DFT results

rubidium scandium oxide Rb2Sc4O7 (#162) by r²SCAN + SOC -> spin splitting ΔEVB 0.00 meV, VB spin-splitting coefficient α 0.00 eV Å, spin splitting of the conduction band 0.00 meV, k-linear conduction-band spin-splitting coefficient 0.00 eV Å
trigonal Mg4Ta2O9(0001) with a body-centered cubic Nb(111) overlayer by r²SCAN+rVV10 with HSE06 band edges (remark: this method failed a lab check: a barrier's change between two metals on one substrate) -> n-type Schottky barrier height 1.23 eV, p-type Schottky barrier height 4.66 eV
K4GeBr6 (#128) by r²SCAN+rVV10 -> absolute value of the nuclear quadrupole coupling constant of germanium 26.2 MHz, max. NQR freq. (Ge) 4.37 MHz
Bi5Fe2O12 (C2/m) by r²SCAN -> theoretical band gap with SOC 0.00 eV
silver zinc indium telluride AgZnInTe3 (#8) by HSE06+D3 -> theoretical band gap Eg 1.14 eV
strontium tin fluoride SrSnF6 (#225), self-trapped electron polaron by r²SCAN -> polaron self-trapping energy 1.11 eV, energy level below the conduction band minimum 3.05 eV, lattice deformation energy 1.94 eV
Na2Cd(PO4)F (#62) by r²SCAN -> occupation n_4d per Cd atom 9.9, occupied Cd 4d band centre relative to the VBM -6.08 eV, occupation n_3p per P atom 1.1, occupied P 3p band centre relative to the VBM -4.63 eV, occupation n_2p per O atom 5.1, occupied O 2p band centre relative to the VBM -2.48 eV
AgCu2TaS4 (P-42m), at 600 K by r²SCAN -> lattice heat conductivity 1.5 W/m-K, monoisotopic lattice thermal conductivity 1.5 W/m-K, lattice thermal conductivity at a grain size of 100 nm 0.96 W/m-K, lattice thermal diffusivity (D_lat) 0.83 mm²/s, CV 1.76 MJ/(m³ K), heat-capacity-weighted anharmonic linewidth-to-frequency ratio in percent 7.3
glassy Hf0.39Al0.34Si0.27O1.83 by r²SCAN+rVV10 (remark: a learned potential made the glass) -> density ρ 5.57 g/cm3
gadolinium copper tin sulfide Gd3CuSnS7 (#173) by r²SCAN -> Pugh ratio (K/G) 2.10, longitudinal speed of sound 4.26 km s⁻¹, speed of sound (transverse waves) 2.30 km s⁻¹, Debye velocity 2.57 km s⁻¹, Debye temp. 273 K, minimum lattice thermal conductivity κ_min 0.63 W/m-K
NaCeO(AsO4) (C2/c) by r²SCAN -> As-site Vzz -1.52 ×10²¹ V/m², asymmetry parameter of the electric field gradient at As 0.53, absolute value of the nuclear quadrupole coupling constant of arsenic 11.5 MHz, max. NQR freq. (As) 6.00 MHz
scandium platinum selenide Sc7Pt2Se2 (#44) by r²SCAN -> ⟨V_Bader⟩(Sc) 13.3 Å³, ⟨V_Bader⟩(Pt) 37.3 Å³, ⟨V_Bader⟩(Se) 29.8 Å³
Zr5Sb3As (#193) by r²SCAN -> compression modulus 118 GPa
Cu2Sc2STe3 (C2), +0.5% biaxial strain in the (100) plane by LDA -> energy relative to the unstrained structure 0.340 meV per atom, average in-plane stress (σxx + σyy)/2 (tensile > 0) 0.502 GPa
C22H32MnN12O10 (#2) by r²SCAN+rVV10 -> mean local plus induced spin moment per Mn atom 5 μ_B
cerium magnesium palladium arsenide CeMgPd2As2 (#164) by r²SCAN -> heat of formation -0.99 eV per atom